Computed values

Ag₂VO₂(AsO₄) (P-1), p-type carriers / HSE06 + spin-orbit coupling (remark: The holes are so heavy that they may hop rather than move in bands, which the calculation assumes) / Seebeck coefficient α for a doping density of 1e+18/cm³ at 900 K 827 uV/K / Seebeck coefficient α for a doping density of 1e+19/cm³ at 900 K 629 uV/K / Seebeck coefficient α for a doping density of 1e+20/cm³ at 900 K 430 uV/K / Seebeck coefficient α for a doping density of 1e+21/cm³ at 900 K 232 uV/K
Ba₂Ir₃O₈ (C2/m), (110) slab / r2SCAN meta-GGA / surface energy 0.80 J/m^2
ZrW₂ on top of AlGaN₂(0001) / r2SCAN meta-GGA / interfacial energy σ -0.47 J/m^2
Ti₂AlC (R-3m) / PET-OMAD-S (machine-learned potential) / cell volume per atom 13.7 Å³ per atom
CaHOF (R3m), +1.6% biaxial strain in the (0001) plane, other dimensions held / vdW-DF3-opt2 / minimum optical phonon frequency ω_min at the Γ point (imaginary modes negative) 226.5 cm^-1
LaAs5 (P21/m) / r2SCAN meta-GGA / D_calc 5.69 g/cm^3 / cohesion energy 3.63 eV per atom
Ni₂TeSe₃S₃ (P31m), 1 + 1 superlattice / GGA-PBEsol / formation energy -0.16 eV per atom
Y₂NiAuAl₆ (P4mm) / r2SCAN meta-GGA / density of states at the Fermi level with spin-orbit coupling 0.35 per eV per atom
Pr₂Mn₃Cu₉P₇ (P-6) / r2SCAN meta-GGA / nearest-neighbour Cu–P distance 2.33 Å / nearest-neighbour Mn–P distance 2.47 Å / nearest-neighbour Pr–P distance 2.97 Å
cubic Ag₂O(110) on tetragonal CuGaSe₂(110) / r²SCAN+rVV10 / work of separation per unit area 1.19 J/m^2 / minimum interfacial distance 1.82 Å / interface dipole potential step ΔV 0.0479 eV
tantalum diselenide (R-3m) / rev-vdW-DF2 / density of states N(E) averaged over approximately EF ± 0.2 eV 0.553 states/eV per atom / average Fermi velocity 4.869 10⁵ m/s
palmierite-type Ba₃P₂O₈(0001) on cubic GaP(110) / r²SCAN+rVV10 / work of separation per unit area 0.224 J/m^2 / minimum interfacial distance 3.47 Å / interface dipole potential step ΔV -0.334 eV